Calculated properties

Task: estimate the r2SCAN meta-GGA result for orthorhombic Sc$_2$Se$_3$ (space group Fddd).
Answer: mean CLTE (100 K) 8.0 ×10⁻⁶ K⁻¹, mean CLTE (200 K) 11.2 ×10⁻⁶ K⁻¹, mean CLTE (300 K) 12.1 ×10⁻⁶ K⁻¹, mean CLTE (400 K) 12.4 ×10⁻⁶ K⁻¹, mean CLTE (500 K) 12.5 ×10⁻⁶ K⁻¹ and mean CLTE (700 K) 12.7 ×10⁻⁶ K⁻¹

Q: What does r2SCAN+U give for NpO3 (space group I4/mcm)?
A: The mean Bader charge on neptunium atoms is 2.93 e and the mean Bader charge on oxygen atoms is -0.98 e.

Task: estimate the DFT (PBE) result for trigonal Ta$_2$NiBa$_3$O$_9$ (space group P$\bar{3}$m1).
Answer: low-frequency dielectric constant 31.9
Measurements on Ta2NiBa3O9 (P-3m1) find a static permittivity of 23 (ceramic, at 7 GHz).

Q: What does r2SCAN meta-GGA give for cubic InIrNbLi (space group F$\bar{4}$3m)?
A: The bulk modulus B$_0$ is 167 GPa.

Task: estimate the r2SCAN+rVV10 with HSE06 band edges result for chlorine at the oxygen position in α-V$_2$O$_5$ (space group Pmmn) (reduced coordinates (0.25, 0.1, 0.49), position 4e) (remark: further charges may be stable).
Answer: zero-phonon transition energy for hole capture by the q = 0 defect 2.75 eV, Franck–Condon relaxation energy on hole trapping by the 0 charge state 0.50 eV, mean energy of the phonons coupled to hole capture by a centre of charge 0 89 meV, lower bound on the electron–phonon coupling strength (Huang–Rhys S) for hole capture at defect charge 0 5.6, classical energy barrier for hole capture by multiphonon emission at charge 0 2.57 eV and photoluminescence peak energy for radiative recombination of a valence-band hole with the defect in charge state 0 2.26 eV

Task: estimate the r2SCAN meta-GGA result for LaNiBi (space group F-43m) (remark: signs depend on the cell's orientation).
Answer: nonlinear optical coefficient d$_{14}$ -427 pm/V

Q: What does r2SCAN+D3(BJ)-ATM+SOC give for monoclinic PtSSe (space group C2/m)?
A: The volume per atom is 21.6 Å^3/atom.

Q: What does DFT (PBEsol) give for rhombohedral Sr$_4$As$_2$HBr (space group R$\bar{3}$m)?
A: The low-frequency dielectric constant is 19.0.

Q: What does r2SCAN meta-GGA give for trigonal Cu$_2$YGdO$_4$ (space group P$\bar{3}$m1)?
A: The bulk modulus B$_0$ is 125 GPa.

Task: estimate the HSE06 hybrid DFT result for orthorhombic Y$_2$LiNaCl$_8$ (space group Cmmm).
Answer: calculated minimum direct band gap 5.27 eV and calculated band gap with SOC 5.27 eV

Q: What does DFT (PBEsol) give for hexagonal ZnTe (space group P6$_4$22) (under 2 GPa)?
A: The electron effective mass is 0.07 m₀.
Experiment gives ZnTe (F-43m) at ambient pressure an electron mass of 0.124 m_e (conduction band edge).

Q: What does r2SCAN meta-GGA give for tetragonal LiO (space group P4$_2$/mnm) (-0.8% strain applied along the [100] axis)?
A: The frequency of the lowest Γ-point optical mode (negative values denote imaginary frequencies) is 123.9 cm⁻¹.

Task: estimate the r2SCAN meta-GGA result for Sc3RhC4 (space group Immm).
Answer: plasma energy 3.51 eV, square root of the mean-square Fermi velocity 4.27 ×10⁵ m/s, electrical resistivity times electron MFP 18.0 ×10⁻¹⁶ Ω m², plasma frequency along the direction where it is lowest 1.45 eV, maximum Drude plasma frequency 4.20 eV and best-axis ρλ 11.9 ×10⁻¹⁶ Ω m²

Q: What does HSE06 hybrid DFT give for Ca3(BO3)2 (space group Pnnm)?
A: The calculated minimum direct band gap is 6.20 eV and the calculated band gap with SOC is 6.20 eV.

Q: What does HSE06 hybrid DFT give for monoclinic UCe$_2$Ba$_3$P$_6$ (space group C2/m)?
A: The calculated E$_g$ is 0.00 eV.

Task: estimate the r2SCAN+rVV10 result for orthorhombic SnZnSbP (space group I2$_1$2$_1$2$_1$).
Answer: E above hull 56 meV/atom, cohesive energy E$_c$ 2.99 eV/atom, ρ$_{calc}$ 5.29 g/cm3 and SOC-corrected formation energy -0.117 eV/atom

Task: estimate the r2SCAN meta-GGA result for triclinic MnYBaS$_4$ (space group P$\bar{1}$).
Answer: modulus of rigidity 20.5 GPa, Young's modulus of elasticity 52.7 GPa, Poisson's ratio 0.28, ρ$_{calc}$ 3.98 g/cm3, bulk modulus (K) 37.7 GPa and elastic anisotropy (universal index) 1.5

Task: estimate the r2SCAN+U result for KBe2CrF8 (space group R-3).
Answer: opposite-spin valence band edge below the VBM 1.12 eV and absolute difference between majority- and minority-spin CBM energies 0.82 eV

Task: estimate the r2SCAN meta-GGA result for Ga6PAs4Sb (space group Pmm2).
Answer: hole eff. mass (directional harmonic avg.) 0.126 m₀, Voigt–Reuss–Hill shear modulus 45.32 GPa, Young's modulus (Voigt–Reuss–Hill average) 112.0 GPa, VRH Poisson's ratio 0.236 and Vickers hardness H$_V$ from an empirical formula 6.843 GPa

Q: What does r2SCAN meta-GGA give for Ba2Ti3O8 (space group C2/m)?
A: The r2SCAN high-frequency relative permittivity is 4.48.

Q: What does G0W0 from r2SCAN give for orthorhombic V$_2$MnO$_5$ (space group Cmcm) (start: r²SCAN)?
A: The E$_g$ (G0W0/r2SCAN) is 2.91 eV, the smallest same-spin direct gap from G0W0 on top of r²SCAN is 2.91 eV, the splitting between majority- and minority-spin conduction band minima in r²SCAN-based G0W0 is 0.00 eV and the spin splitting ΔE$_{VBM}$ (G₀W₀/r²SCAN) is 0.00 eV.

Q: What does MACE-MPA-0 (machine-learned potential) give for tetragonal AgNi$_2$Sc$_3$ (space group P4/mmm) (same cell size and shape as Sc$_3$Pd$_2$Ag)?
A: The second-order elastic constant C$_{44}$ is 28.48 GPa, the VRH Poisson's ratio is 0.284, the longitudinal wave speed c$_L$ in a polycrystal is 4.503 km/s, the polycrystalline shear wave velocity is 2.475 km/s and the Debye characteristic temperature from elastic data is 308.1 K.

Task: estimate the DFT (PBEsol) result for rhombohedral ZnBe$_3$S$_3$Te (space group R3m).
Answer: frequency of the lowest Γ-point optical mode (negative values denote imaginary frequencies) 107.8 cm⁻¹, mean electronic dielectric constant ε$_∞$ 6.274 and long-wavelength index of refraction (isotropic average) 2.505

Q: What does Boltzmann equation in r2SCAN give for monoclinic ZnAg$_2$SiTeS$_3$ (space group Cm)?
A: The off-diagonal share of κ$_{lat}$ at room temperature with the r2SCAN meta-GGA is 13.34 %, the r2SCAN Boltzmann-transport lattice thermal conductivity anisotropy (highest/lowest direction) at room temperature is 1.53, the κ$_{lat}$ along the lowest-conductivity axis (T = 300 K, BTE, r²SCAN) is 0.72 W/mK, the mean phonon Γ/ω (r2SCAN, 300 K) is 4.8 % and the r2SCAN BTE lattice thermal conductivity at room temperature, averaged over x, y and z is 0.91 W/mK.